Simulation summary

With r2SCAN, we obtain for SrHf2Pt2 [I4/mmm] a nearest neighbours (Hf–Pt) of 2.69 Å and a nearest neighbours (Sr–Pt) of 3.54 Å.
With r²SCAN+rVV10, we obtain for C<sub>10</sub>H<sub>9</sub>NO<sub>5</sub>S [P-1] a mean Bader basin volume (C) of 9.2 Å³, a mean Bader basin volume (H) of 6.2 Å³, a mean Bader basin volume (O) of 17.4 Å³, a mean Bader basin volume (N) of 11.2 Å³ and a mean Bader basin volume (S) of 5.9 Å³.
Calculations on SrNi2Cu [R3m] with r2SCAN yield a magnetisation of 0.094 T and a spin polarisation at Fermi level of -17 %.
With r²SCAN+rVV10, we obtain for amorphous C70Si19H11 at 2.460 g/cm³ (remark: a learned potential made the glass; this method failed its lab check; its conductivities tend to be low) a Allen-Feldman thermal conductivity (600 K) of 1.51 W/(m K).
Calculations on Ti<sub>2</sub>UNa<sub>2</sub>Te<sub>6</sub> [C2/m] with r²SCAN+rVV10 yield a magnetisation of 0.14 T and a spin polarisation at Fermi level of 100 %.
Calculations on Sn<sub>2</sub>Mn<sub>3</sub>CuS<sub>8</sub> [R3m] with r2SCAN yield a states at the Fermi level per eV per atom of its element (Cu 3d) of 0.39, a states at the Fermi level per eV per atom of its element (Mn 3d) of 0.41, a states at the Fermi level per eV per atom of its element (Sn 5s) of 0.076, a states at the Fermi level per eV per atom of its element (Sn 5p) of 0.042 and a states at the Fermi level per eV per atom of its element (S 3p) of 0.33.
Calculations on SnMgLa<sub>2</sub>N [P4/mmm] with r2SCAN yield an absorption of a small sphere in water (400 to 700 nm) of 15 μm²/μm³ and an absorption of a small sphere in water (700 to 1350 nm) of 6.5 μm²/μm³.
Calculations on amorphous Si<sub>0.74</sub>O<sub>0.07</sub>H<sub>0.19</sub> (mass density 2.153 g cm⁻³) with r²SCAN with HSE06's shift (remark: a learned potential made the glass; this method failed a lab check: refractive index) yield a refractive index at 633 nm of 3.636.